| crystal | space group | case | theory | remark | result |
|---|---|---|---|---|---|
| β-gallium(III) oxide | - | vacancy-assisted diffusion of substitutional S on O sites, 2+ charge state | RPA+ on r2SCAN's orbitals | this method missed its lab check | barrier height for migration in the [0 1 0] direction 2.09 eV |
| Mg5PdAg2 | Pbam | - | r2SCAN | - | ε″ (interband, 0.5 eV) 60; ε″ (interband, 0.75 eV) 24; ε″ (interband, 1 eV) 22; ε″ (interband, 1.25 eV) 22; ε″ (interband, 1.5 eV) 23; ε″ (interband, 2 eV) 11 |
| NaNb2O4(AsO4) | P2_1/c | - | r2SCAN | - | NN As–O separation 1.67 Å; NN Nb–O separation 1.74 Å; NN Na–O separation 2.41 Å |
| YMgPd4Al2 | R-3m | - | r2SCAN | - | real part ε1 of the complex permittivity for 633 nm light -10; absorptive part ε2 of the complex permittivity for 633 nm light 6.3 |
| ordered Mg0.75Zn0.25Pd | I4/mmm | - | r2SCAN | - | width of the hyperbolic frequency range 0.00 eV; mean imaginary dielectric constant ε₂ due to interband transitions at wavelengths of 800 to 2500 nm 13 |
| InCuSe2 | R-3m | - | PET-MAD-S 1.6 (machine-learned potential) | - | lowest zone-centre optic mode frequency (negative when imaginary) 62.29 cm-1 |
| CaNi(CO3)2(10-14) surface | R-3 | O termination above O and C | r2SCAN+U | - | computed surface band gap 3.21 eV |
| CaTi(SO4)3 | R3c | - | r2SCAN | - | average Bader volume per Ca atom 12.5 Å^3; average Bader volume per Ti atom 7.0 Å^3; average Bader volume per S atom 3.4 Å^3; average Bader volume per O atom 16.1 Å^3 |
| Ca2ZnAs2 | Ibam | - | r2SCAN | - | average electron effective mass 0.50 mₑ |
| Sr2Mg2Al15(01-12) surface | R-3m | - | r2SCAN | - | surface energy per unit area 0.76 J m-2 |
| RbAuF6 | R-3m | - | HSE06 | - | computed smallest direct gap 4.48 eV; computed E_gap with SO coupling 4.44 eV; computed Eg^dir (with SOC) 4.45 eV |
| RbHg2RuBr8 | P-1 | - | r2SCAN+rVV10 | - | density-of-states mass of conduction electrons 3.8 mₑ; effective conduction band density of states (300 K) 1.9e+20 cm⁻³; energy difference from the first conduction band to the next with the same spin 0.89 eV; exchange splitting between the conduction band minima of the two spin channels 0.91 eV; hole mass 3.3 mₑ; mh* (DOS) 4.5 mₑ |
| Ba8Bi4O17 | I4mm | - | r2SCAN | - | formation energy relative to the convex hull 45 meV/atom; cohesive energy 4.69 eV per atom; ρ 6.82 g/cm³; heat of formation with spin-orbit effects included -2.084 eV per atom |
| Na2YVF8 | Cmmm | - | r2SCAN+U | - | computed E_gap 1.81 eV |
| amorphous S58Ge42 | - | - | r2SCAN+rVV10 | a learned potential made the glass; its conductivities tend to be high | Cahill minimum lattice thermal conductivity at 300 K 0.42 W/m-K; high-temperature k_min from the Cahill model 0.43 W/m-K; longitudinal sound speed cL 3.12 km/s; shear sound velocity 1.78 km/s |
| AgPSe3 | C2/m | - | r2SCAN+rVV10 | - | mh* (11° from a*) 0.62 mₑ; hole effective mass mh* at 11° from [001] 0.80 mₑ; hole effective mass along [010] 1.2 mₑ |